Al₃Au₃Ni₂ in P4mm
functional: MACE-MPA-0 (machine-learned potential)
unit-cell volume: 120.2 Å³
number of atoms in the cell: 8

HgTl₂SiTe₄ in I4̄2m
functional: DFT (r2SCAN)
cell volume V: 523.6 Å³
number of formula units Z: 2

AuAg₅Se₄ in C2/m
functional: DFT (r2SCAN)
unit cell volume: 429.0 Å³
number of formula units Z: 2
volume per atom: 21.45 Å³

cubic CaF₂
functional: PBE+D3(BJ)
conventional cell volume (12 atoms): 163.4 Å³

GePb₂O₆ in C222
functional: MACE-MPA-0 (machine-learned potential)
conventional cell volume (Z = 2): 424.8 Å³
volume per atom: 23.60 Å³

Ga₄In₉Mg₁₁ in Cmmm
functional: DFT (r2SCAN)
unit cell volume: 1041 Å³
number of atoms in the cell: 48
volume per atom: 21.68 Å³

Ag₂GeO₄ in Fddd
functional: DFT (r2SCAN)
unit cell volume: 726.3 Å³
number of formula units Z: 8
volume per atom: 12.97 Å³

WOsBe in Ima2
functional: DFT (r2SCAN)
cell volume V (Z = 4): 147.5 Å³

NbTi₂Si₂ in P4/mbm
functional: DFT (PBEsol)
unit cell volume: 150.3 Å³
number of atoms in the cell: 10

Ni₂Nb₂Ti₂C in I4̄m2
functional: DFT (PBE)
unit cell volume: 774.5 Å³
number of atoms in the cell: 56
volume per atom: 13.83 Å³

Zn₂Cd₃Se₃STe in Cm
functional: hybrid DFT (HSE06)
volume of the unit cell (20 atoms): 536.9 Å³

Tl2In3Br5 in C2/m
functional: r2SCAN+rVV10
volume of the unit cell (Z = 2): 709.4 Å³
volume per atom: 35.47 Å³

ZrCu₂Cl₆ in R3̄
functional: PET-OMat-S+D3(BJ) (machine-learned potential)
volume of the conventional unit cell (hexagonal axes, Z = 3): 605.6 Å³

PtRuSb₆ in C2/m
functional: r2SCAN+rVV10
unit cell volume (Z = 4): 810.9 Å³
volume per atom: 25.34 Å³

KRuO3 in P21/c
functional: DFT (r2SCAN)
unit cell volume: 384.8 Å³
number of formula units Z: 4

Zr₃O in R3̄c
functional: DFT (PBEsol)
unit cell volume (hexagonal axes): 418.4 Å³
number of atoms in the cell: 24
volume per atom: 17.43 Å³

TiMo2ReTe8 in P-6m2
functional: rev-vdW-DF2
conventional cell volume (12 atoms): 310.4 Å³

Al₈In₂P₅Sb₄As in Cm
functional: DFT (r2SCAN)
cell volume: 999.0 Å³
number of formula units Z: 2

Mg2CdZn2Se5 in I-4m2
functional: DFT (PBEsol)
volume of the conventional unit cell (20 atoms): 499.0 Å³

BiPO₄ in Cmmm
functional: DFT (PBEsol)
unit cell volume: 138.8 Å³
number of atoms in the cell: 12
volume per atom: 11.56 Å³

Zn₅S₃Se₂ in R3m
functional: DFT (PBEsol)
unit cell volume (hexagonal axes): 614.4 Å³
number of formula units Z: 3

Sn₅C₂Si₃ in R3m
functional: DFT (PBEsol)
cell volume (hexagonal axes, 30 atoms): 666.4 Å³

zinc blende CuO
functional: DFT (r2SCAN)
unit cell volume (8 atoms): 89.27 Å³
volume per atom: 11.16 Å³

Au3SnBi2 in Fmmm
functional: PET-OMAD-S (machine-learned potential)
unit cell volume: 581.4 Å³
number of formula units Z: 4